Formula & Symmetry & Case & Functional & Calculated band gap [eV] \\
\hline
CaIn2P2 & P6_3/mmc & - & hybrid DFT (HSE06) & 1.12 \\
TiFeIrIn & F-43m & - & DFT (r2SCAN) & 0.00 \\
SrCo2F6 & P-31m & - & hybrid DFT (HSE06) & 5.08 \\
La4RhPd(101) surface & P4/mcc & 9.5 Å slab & hybrid DFT (HSE06) & 0.00 \\